Computed values

HSE06 gives Ba$_2$O$_3$Sr (Fddd) a theoretical lowest direct bandgap of 3.67 eV and a theoretical energy gap including spin-orbit interaction of 3.64 eV.

HSE06 predicts that As$_2$Ba$_2$Zn (Ibam) has a theoretical lowest direct bandgap of 1.36 eV, a calculated density of 5.29 g/cm^3 and a decomposition energy ΔE$_d$ (compound minus competing phases) of -67 meV atom⁻¹.